Calculated properties

| Crystal | Case | Method | Remark | Result | experimental value |
|---|---|---|---|---|---|
| Zn/InAlP2(001) Schottky contact | - | r2SCAN with HSE06 band edges | this method failed a lab check: a barrier's change between two contacts on one III–V crystal; this method failed a lab check: a barrier's change between two nitrides or other such compounds on Si or Ge | barrier height ΦBn 1.16 eV; barrier height ΦBp 1.07 eV | - |
| RhSn2 on CdS(0001) | - | r2SCAN with HSE06 band edges | this method failed its lab check | barrier height ΦBn 0.22 eV; barrier height ΦBp 1.94 eV | - |
| Ru(0001) deposited on YAlO3(100) | - | r2SCAN+rVV10 with HSE06 band edges | - | barrier height ΦBn 3.45 eV | - |
| Cu/BAs(001) Schottky contact | - | r2SCAN with HSE06 band edges | this method failed a lab check: a barrier's change between two contacts on one III–V crystal; this method failed a lab check: a barrier's change between two nitrides or other such compounds on Si or Ge | barrier height ΦBn 1.43 eV; barrier height ΦBp 0.332 eV | - |
| WNi4 on N-terminated diamond(111) | - | r2SCAN with HSE06 band edges | this method failed its lab check | barrier height ΦBn 0.66 eV; barrier height ΦBp 4.64 eV | - |
| fcc Co(111)/cubic ZnS(111)A, fit 2 | - | r2SCAN+rVV10 with HSE06 band edges | this method failed a lab check: a barrier's change between two metals on one substrate | barrier height ΦBn 2.08 eV; barrier height ΦBp 1.32 eV | - |
| Ni2In3/InP(110) Schottky contact | - | r2SCAN with HSE06 band edges | this method failed its lab check | barrier height ΦBn 0.40 eV; barrier height ΦBp 0.93 eV | - |
| Mo2GaC(10-10)/LuPO4(100) | - | r2SCAN+rVV10 with HSE06 band edges | this method failed a lab check: a barrier's change between two metals on one substrate | barrier height ΦBn 3.56 eV; barrier height ΦBp 4.73 eV | - |
| Sn(100) on ZnWO4(010) (wolframite structure) | - | r2SCAN+rVV10 with HSE06 band edges | - | barrier height ΦBn 0.61 eV | - |
| Ag(111)/cubic ZnS(111)A | - | r2SCAN+rVV10 with HSE06 band edges | this method failed a lab check: a barrier's change between two metals on one substrate | barrier height ΦBn 1.49 eV; barrier height ΦBp 1.92 eV | Ag on ZnS: Schottky barrier for electrons 1.65 eV (298 K, vacuum-cleaved surface, photoresponse) |
| Cu in an interstitial site at the interface between NiGe(001) and the Ge(001) substrate | 1.03×10¹⁴ atoms/cm² | DFT (r2SCAN) | another sort of site lies lower; the Fermi level reaches a band edge; an idealized interface; this method failed its lab check | Schottky barrier height for electrons, φBn 0.36 eV; ΦBp -0.01 eV | - |
| Fm-3m Ag(111) on Fm-3m K2S(111) | - | r2SCAN+rVV10 with HSE06 band edges | this method failed a lab check: a barrier's change between two metals on one substrate | barrier height ΦBn 2.33 eV; barrier height ΦBp 1.03 eV | - |
| HoTe(100)/cubic CdSe(100) | - | r2SCAN+rVV10 with HSE06 band edges | this method failed a lab check: a barrier's change between two metals on one substrate; 4f levels left out | barrier height ΦBn -0.541 eV; barrier height ΦBp 1.93 eV | - |
| TmMg(110)/AgCuS(110) | - | r2SCAN+rVV10 with HSE06 band edges | this method failed a lab check: a barrier's change between two metals on one substrate; 4f levels left out | barrier height ΦBn 0.27 eV; barrier height ΦBp 0.86 eV | - |
| Rh(110)/InGaN2(100) [wurtzite (11-20)] | - | r2SCAN+rVV10 with HSE06 band edges | this method failed a lab check: a barrier's change between two metals on one substrate | barrier height ΦBn 0.07 eV; barrier height ΦBp 1.53 eV | - |
| Au(111) on ZrO2(001) (baddeleyite structure) | - | r2SCAN+rVV10 with HSE06 band edges | - | barrier height ΦBn 1.75 eV | Au on ZrO2: Schottky barrier for electrons 3.5 eV (ALD film on (100) Si, internal photoemission) |
| 1L α-In2Se3 (octahedral In down)/Zn(10-10) | - | r2SCAN+rVV10 with HSE06 band edges | this method failed a lab check: a barrier's change between two contacts, against spectra | barrier height ΦBn -0.543 eV; barrier height ΦBp 2.081 eV | - |
| C49-TiSi2/AlAs(001) Schottky contact | - | r2SCAN with HSE06 band edges | this method failed a lab check: a barrier's change between two contacts on one III–V crystal; this method failed a lab check: a barrier's change between two nitrides or other such compounds on Si or Ge | barrier height ΦBn 1.04 eV; barrier height ΦBp 0.96 eV | - |
| 4H-SiC(0001) contacted by Ti(0001), with hydrogen in an interstitial site at the interface | 3.05×10¹⁴ atoms/cm² | hybrid DFT (HSE06) | the cell has a built-in field; an idealized interface; the same calculation in r2SCAN failed its lab check on Si and Ge | Schottky barrier height for electrons, φBn 1.02 eV; ΦBp 2.12 eV | - |
| a-SiO2/1L WSe2 insulator-semiconductor interface | - | r2SCAN with hybrid band edges | a learned potential made the glass; this method failed its lab check | CBO (barrier for electrons) 2.394 eV; VBO (barrier for holes) 5.673 eV | - |
| Nb(110)/Bi12SiO20(110) | - | r2SCAN+rVV10 with HSE06 band edges | this method failed a lab check: a barrier's change between two metals on one substrate | barrier height ΦBn 1.01 eV; barrier height ΦBp 2.36 eV | - |
| bcc W(110)/Zr2N2S(0001) | - | r2SCAN+rVV10 with HSE06 band edges | this method failed a lab check: a barrier's change between two metals on one substrate | barrier height ΦBn -0.17 eV; barrier height ΦBp 1.60 eV | - |
| Fm-3m TiN(100) on Fm-3m CaO(100) | - | r2SCAN+rVV10 with HSE06 band edges | this method failed a lab check: a barrier's change between two metals on one substrate | barrier height ΦBn 1.69 eV; barrier height ΦBp 3.62 eV | - |
| Pnma Ni3B(001) on P21/m V2O5(001) | - | r2SCAN+rVV10 with HSE06 band edges | this method failed a lab check: a barrier's change between two metals on one substrate | barrier height ΦBn 0.32 eV; barrier height ΦBp 2.51 eV | - |